DFT results

Ga₄Rh₂Mn (P4/mmm) was studied in r2SCAN (remark: metallic, and in good metals electrons carry most of the heat), where its ratio of bulk to shear moduli (K/G) equals 3.44, its longitudinal wave speed cL equals 4.83 km s⁻¹, its S-wave velocity VS equals 2.21 km s⁻¹, its average acoustic velocity equals 2.49 km s⁻¹, its ΘD equals 301 K and its κ_min equals 0.85 W m-1 K-1. Within PBEsol, AlWZr₂ (P4/mmm) is found to have an elastic stiffness coefficient c13 of 102.2 GPa, an elastic stiffness coefficient c33 of 178.8 GPa, an elastic stiffness coefficient c44 of 66.94 GPa, a νH of 0.308, a polycrystalline longitudinal sound velocity of 4.983 km s⁻¹ and an aggregate shear-wave velocity VS of 2.626 km s⁻¹. Within SCAN+rVV10, TiMg (101) (P4/nmm) (13.7 Å thick layer) is found to have a work function φ of 3.7 eV. Within PBEsol, TaCuSrS₄ (010) (P2₁/m) (8.3 Å thick layer) is found to have a surface energy σ of 0.1 J m-2. Within r2SCAN+rVV10, BiYRb₂Te₄ (P2/m) is found to have a CBM effective mass of 0.29 m_e. Within r2SCAN+U, Ti₂CrO₅ (P1̄) is found to have a B0 of 204 GPa. α-caesium antimony chloride (P321) was studied in r2SCAN, where its ΔEf equals -1.6 eV/atom. Zn₂BF₄As (Cc) was studied in r2SCAN+rVV10, where its volume per atom equals 16 Å3/atom.